At the r2SCAN level, Ti2CuAu2 in C2/m shows a mean net atomic charge of Ti from Bader analysis of 1.34 e, a mean net atomic charge of Cu from Bader analysis of -0.31 e and a mean net atomic charge of Au from Bader analysis of -1.18 e.